Computed values

Crystal, Space group, Case, Theory, Remark, Result
ilmenite-type MgGeO3, R-3, Al on Ge's site, r2SCAN with HSE06 band edges, further charges may be stable, full width at half maximum of the emission band at room temperature for electron capture at charge 0 0.77 eV
FeAu₈, "I4/mmm, no. 139", -, DFT (r2SCAN), -, mean net atomic charge of Fe from Bader analysis 0.88 e; mean net atomic charge of Au from Bader analysis -0.11 e
BiGa2S4, P4/nnc, -, DFT (r2SCAN), without LO-TO splitting, highest Γ-point phonon frequency 400 cm-1
Rb₂GeBr₆, "Fm3̄m, no. 225", -, r2SCAN+rVV10, -, electric field gradient V_zz at Rb 0.00 ×10²¹ V/m²; electric field gradient V_zz at Ge 0.00 ×10²¹ V/m²; electric field gradient V_zz at Br 42.5 ×10²¹ V/m²; asymmetry parameter of the electric field gradient at Br 0.00; magnitude of the Br quadrupole coupling constant 318 MHz; highest ν_NQR(Br) 159 MHz